First-principles data

Q: What does GFN1-xTB (tight binding) give for TiSe2 (space group P21/c, monoclinic)?
A: The lowest ω_opt(Γ) (< 0 if imaginary) is 52.15 cm^-1.

Task: estimate the DFT-r2SCAN result for ScMgTi (space group P4/nmm, tetragonal).
Answer: EFG asymmetry parameter η at the Ti site 0.85, unsigned quadrupole coupling constant (QCC) of Ti 2.12 MHz and highest nuclear quadrupole resonance frequency of titanium 0.419 MHz